Computed values

[DFT-r2SCAN] Ca2RuO4 (Pbca, orthorhombic), at a temperature of 600 K: lattice thermal conductivity κ_L = 3.5 W/m·K, isotopically pure κ_ph = 3.5 W/m·K, phonon thermal conductivity κ_ph in grains of size 100 nm = 2.9 W/m·K, lattice heat diffusivity = 1.1 mm²/s, volumetric heat capacity at constant volume = 3.05 MJ/(m³ K), anharmonic phonon linewidth as a percentage of phonon frequency (weighted by heat capacity) = 4.2